P42/mnm MnF2(110) on I-42d MgSiAs2(110) by r2SCAN+rVV10 → W$_{sep}$ 0.620 J/m2, minimum atom–atom distance between film and substrate 1.88 Å, interface dipole (ID) 0.369 eV
AgPtMg$_{2}$ (No. 123) by r2SCAN → 450 nm reflectance 69 %, 550 nm reflectance 67 %, 633 nm reflectance 76 %, 650 nm reflectance 78 %
Fe$_{2}$SrPN (No. 63) by r2SCAN → stiffness coefficient c$_{11}$ 187 GPa, stiffness coefficient c$_{12}$ 59.0 GPa, stiffness coefficient c$_{13}$ 77.4 GPa, stiffness coefficient c$_{22}$ 267 GPa, stiffness coefficient c$_{23}$ 31.8 GPa, stiffness coefficient c$_{33}$ 187 GPa
HgKSb (No. 194) by r2SCAN+SOC (remark: The undoped crystal's own electrons and holes change the coefficient by 10 μV/K or more up to 10¹⁸ per cm³ at 300 K, up to 10²⁰ at 600 K and up to 10²⁰ at 900 K, and the second set's often at heavier doping and lower temperature too. Those values, of which some even have their sign reversed, hang on the gap, and on giving electrons and holes the same relaxation time. r2SCAN usually makes a gap too narrow. HSE06 gives these bands a gap of 0.29 eV) → Seebeck coefficient S (undoped, DOS scattering, 300 K) -312 μV K⁻¹, Seebeck coefficient S (undoped, DOS scattering, 600 K) -193 μV K⁻¹, Seebeck coefficient S (undoped, DOS scattering, 900 K) -155 μV K⁻¹
Ti$_{4}$ZrS$_{8}$ (No. 166) by r2SCAN → 4d orbital population per Zr atom (occupied states) 2.8, 3d orbital population per Ti atom (occupied states) 2.7, DOS-weighted average of E − E$_{F}$ over occupied Ti 3d states -3.36 eV, 3p orbital population per S atom (occupied states) 4.6, DOS-weighted average of E − E$_{F}$ over occupied S 3p states -4.14 eV
PtLaSb (No. 156) by HSE06 → computed bandgap 0.00 eV
HfSnTe₃ (Pnma, #62) by r2SCAN+rVV10 → K$_{0}$ 24 GPa
ordered Ga₀.₅Al₀.₂₅In₀.₂₅As₀.₇₅Sb₀.₂₅ (Cm) by PBEsol → computed bandgap 0.15 eV